{"compound": "Mg4FeO5", "space_group": "P21/m", "method": "PBEsol+U, of the electrons alone, at long wavelengths", "refractive index n": 1.877, "birefringence": 0.086}
{"compound": "Ba5Ta4O15", "space_group": "P-3m1", "method": "r2SCANh", "remark": "of the electrons alone, at long wavelengths", "refractive index n": 2.05, "birefringence": 0.105}
{"compound": "chalcopyrite CdSiAs2", "method": "PBE+D3", "remark": "of the electrons alone, at long wavelengths", "refractive index n": 3.66, "birefringence": 0.00862}
{"compound": "rutile MgF2", "system": "on the r2SCAN structure", "method": "r2SCAN with independent particles and G0W0's gap, at 589 nm", "refractive index n": 1.33, "birefringence": 0.0109, "observed": "refractive index 1.38 (approximate), size of the birefringence 0.012 (single crystal, at 589.3 nm)"}